When In2Na2SiS6 (Cc, monoclinic) is calculated with r²SCAN, the C44 is 9.4 GPa, the C55 is 14.4 GPa, the C66 is 14.8 GPa, the C15 is -1.7 GPa, the C25 is -0.3 GPa and the C35 is -4.3 GPa. When MnZnF4 (P21/c, monoclinic) is calculated with r²SCAN+U, the C44 is 46.8 GPa, the C55 is 32.7 GPa, the C66 is 64.5 GPa, the C15 is 16.6 GPa, the C25 is -2.5 GPa and the C35 is 16.8 GPa. When Rh3YbB2 (P6/mmm, hexagonal) is calculated with r²SCAN, the C11 is 365 GPa, the C12 is 143 GPa, the C13 is 130 GPa, the C33 is 404 GPa and the C44 is 106 GPa. When MnCuTl2Cl6 (I4/m, tetragonal) is calculated with r²SCAN+U, the C11 is 59.5 GPa, the C12 is 22.0 GPa, the C13 is 23.2 GPa, the C33 is 33.4 GPa, the C44 is 10.4 GPa and the C66 is 21.2 GPa. We ran r²SCAN on Ni4Zr3Si4 (Immm, orthorhombic) and found that its C44 is 114 GPa, its C55 is 115 GPa and its C66 is 138 GPa. When Ni2CrB4 (Immm, orthorhombic) is calculated with r²SCAN, the C11 is 370 GPa, the C12 is 145 GPa, the C13 is 151 GPa, the C22 is 533 GPa, the C23 is 156 GPa and the C33 is 555 GPa. We ran r²SCAN+U+rVV10 on MnH10C8O12 (P-1, triclinic) and found that its C11 is 75.6 GPa, its C12 is 43.9 GPa, its C13 is 20.4 GPa, its C22 is 67.1 GPa, its C23 is 29.0 GPa and its C33 is 51.3 GPa. We ran r²SCAN on Pt3Ti5 (P-4m2, tetragonal) and found that its C11 is 311 GPa, its C12 is 125 GPa, its C13 is 117 GPa, its C33 is 364 GPa, its C44 is 73.3 GPa and its C66 is 64.1 GPa. When TiCrAgS4 (P2/m, monoclinic) is calculated with r²SCAN, the C44 is 6.6 GPa, the C55 is 15.9 GPa, the C66 is 46.2 GPa, the C15 is -0.7 GPa, the C25 is 3.7 GPa and the C35 is 6.3 GPa. We ran r²SCAN+rVV10 on C17H16N2S (P-1, triclinic) and found that its C45 is 0.5 GPa, its C46 is 2.9 GPa and its C56 is -2.2 GPa. When Ti4N5 (I4/m, tetragonal) is calculated with r²SCAN, the C11 is 434 GPa, the C12 is 62.5 GPa, the C13 is 166 GPa, the C33 is 517 GPa, the C44 is 170 GPa and the C66 is 178 GPa. When ZnAgBa2 (P4/mmm, tetragonal) is calculated with r²SCAN, the C11 is 42.1 GPa, the C12 is 14.1 GPa, the C13 is 16.1 GPa, the C33 is 40.1 GPa, the C44 is 14.7 GPa and the C66 is 11.7 GPa.